With r2SCAN+rVV10, we obtain for SrYCuTe3 (space group Pnma, No. 62) a hole eff. mass (b direction) of 0.34 m_0, a hole eff. mass (a direction) of 0.65 m_0 and a hole effective mass along [001] of 1.2 m_0. Calculations on RbLaTiS4 (space group P21/m) with r2SCAN+rVV10 yield a hole eff. mass (b direction) of 0.62 m_0, an effective mass of holes at 18° to the a-axis of 2.6 m_0 and a hole effective mass at 18 degrees from the direction perpendicular to the ab plane of 8.7 m_0. With DFT-r2SCAN, we obtain for lanthanum monosilicate (La2SiO5) (space group C2/c, No. 15) a mh* normal to the bc plane of 1.1 m_0, a hole effective mass along [001] of 6.1 m_0 and a hole eff. mass (b direction) of 8.9 m_0. Calculations on RbBS3 (space group P21/c, No. 14) with DFT-r2SCAN yield an effective mass of holes at 6° to the a-axis of 1.6 m_0, a hole eff. mass (b direction) of 1.9 m_0 and a hole effective mass at 6 degrees from the direction perpendicular to the ab plane of 3.1 m_0. With DFT-r2SCAN, we obtain for parafransoletite (Ca3Be2(HPO4)2(PO4)2·4H2O) a hole effective mass along a direction 23° from [011] of 15 m_0, a hole effective mass along a direction 9° from [1−10] of 26 m_0 and a hole effective mass along a direction 13° from [11−1] of 38 m_0. Calculations on zinc hexafluoroarsenate (Zn(AsF6)2) (space group P-1, No. 2) with r2SCAN+rVV10 yield a hole effective mass along a direction 15° from [11−1] of 5.3 m_0, a hole effective mass along a direction 11° from [011] of 9.5 m_0 and a valence-band hole effective mass at an angle of 20° to the reciprocal axis a* of 17 m_0. With DFT-r2SCAN, we obtain for La2SnS5 (space group Pbam, No. 55) a hole eff. mass (a direction) of 0.48 m_0, a hole effective mass along [001] of 0.60 m_0 and a hole eff. mass (b direction) of 1.9 m_0. With DFT-r2SCAN, we obtain for AuPa(PO4)2 (space group C2/m, No. 12) a hole eff. mass (b direction) of 11 m_0 and a hole effective mass along a direction 19° from [101] of 50 m_0. With DFT-r2SCAN, we obtain for K2Ti(O2)F4·H2O (space group P21/c) a hole mass 2° off the c-axis of 6.4 m_0 and a valence-band hole effective mass at an angle of 2° to the reciprocal axis a* of 9.6 m_0. With DFT-r2SCAN, we obtain for KTl3Zn2F8 (space group P-3m1, No. 164) a hole effective mass mh* in the (001) plane of 14 m_0 and a hole effective mass along [001] of 33 m_0. Calculations on LiPm2IrO6 (space group P21/c) with DFT-r2SCAN yield an effective mass of holes at 17° to the a-axis of 4.9 m_0 and a hole effective mass at 17 degrees from the direction perpendicular to the ab plane of 17 m_0. Calculations on Na6VF12 (space group P-1, No. 2) with DFT-r2SCAN yield an effective mass of holes in the [10−1] direction of 40 m_0. Calculations on Rb3Sn2Br4Cl3 (space group Imm2) with r2SCAN+rVV10 yield a hole eff. mass (a direction) of 0.18 m_0 and a hole effective mass along [001] of 0.31 m_0. With r2SCAN+rVV10, we obtain for RaCd2Sb2 (space group P-3m1) a hole effective mass mh* in the (001) plane of 0.26 m_0 and a hole effective mass along [001] of 0.54 m_0. With DFT-r2SCAN, we obtain for SrCoHf2N4 (space group Cmcm, No. 63) a hole effective mass along [001] of 1.8 m_0, a hole eff. mass (b direction) of 3.7 m_0 and a hole eff. mass (a direction) of 4.6 m_0. Calculations on Rb2AgSnBr5 (space group Cmc21, No. 36) with r2SCAN+rVV10 yield a hole eff. mass (b direction) of 0.93 m_0, a hole eff. mass (a direction) of 1.4 m_0 and a hole effective mass along [001] of 2.9 m_0. With r2SCAN+rVV10, we obtain for LiAg2BrCl2 (space group Cmc21) a hole effective mass along [001] of 1.8 m_0, a hole eff. mass (a direction) of 2.9 m_0 and a hole eff. mass (b direction) of 6.7 m_0. Calculations on Ra2Fe2OSe2F2 (space group I4/mmm, No. 139) with DFT-r2SCAN yield a hole effective mass mh* in the (001) plane of 4.7 m_0. With r2SCAN+rVV10, we obtain for ZrSeS (space group P63mc, No. 186) a hole effective mass mh* in the (001) plane of 0.33 m_0 and a hole effective mass along [001] of 2.1 m_0. With r2SCAN+rVV10, we obtain for Cs2TlIBr2 (space group I4/mmm, No. 139) a hole effective mass mh* in the (001) plane of 0.39 m_0. With DFT-r2SCAN, we obtain for AgCuSbO4 (space group Imma, No. 74) a hole eff. mass (b direction) of 3.5 m_0, a hole eff. mass (a direction) of 4.3 m_0 and a hole effective mass along [001] of 8.7 m_0. Calculations on NiSnF6 (space group R-3) with r2SCAN+U yield a hole effective mass mh* in the (001) plane of 48 m_0. Calculations on CsTaB2O6 (space group Pmn21, No. 31) with DFT-r2SCAN yield a hole effective mass along [001] of 1.7 m_0, a hole eff. mass (a direction) of 2.8 m_0 and a hole eff. mass (b direction) of 4.8 m_0. Calculations on C13H22O (space group P21) with r2SCAN+rVV10 yield a hole eff. mass (a direction) of 3.5 m_0 and a hole eff. mass (b direction) of 18 m_0.